- HfZrO4 (P21), Ce on Zr's site: r²SCAN with HSE06 band edges emission width at 300 K (hole capture at charge -1) 0.62 eV
- ReO3-type ScF3, interstitial fluorine: r²SCAN with HSE06 band edges emission width at 300 K (electron capture at charge 0) 1.11 eV
- K2CdO2 (Pbcn), missing oxygen atom: r²SCAN with HSE06 band edges (remark: further charges may be stable) emission width at 300 K (hole capture at charge 0) 0.47 eV
- YAgMgF6 (P42nm), Zr on Y's site: r²SCAN with HSE06 band edges emission width at 300 K (hole capture at charge 0) 0.75 eV
- DyPSe3S (P-1), bromine substituting for selenium, 2i position, fractional coordinates 0.43, 0.26, 0.38: r²SCAN+rVV10 with HSE06 band edges emission width at 300 K (hole capture at charge 0) 0.44 eV
- La2MoO6 (I41/acd), molybdenum-on-lanthanum antisite defect: r²SCAN with HSE06 band edges emission width at 300 K (hole capture at charge +2) 0.67 eV
- BaLa2In2O7 (P42/mnm), nitrogen substituting for oxygen, site multiplicity 8, Wyckoff letter h, frac. coords 0 0.5 0.11: r²SCAN with HSE06 band edges (remark: further charges may be stable) emission width at 300 K (electron capture at charge 0) 0.62 eV
- MgAs4 (P41212), missing arsenic atom, on the 8b lattice site at 0.02, 0.9, 0.13: r²SCAN with HSE06 band edges (remark: further charges may be stable) emission width at 300 K (hole capture at charge -1) 0.22 eV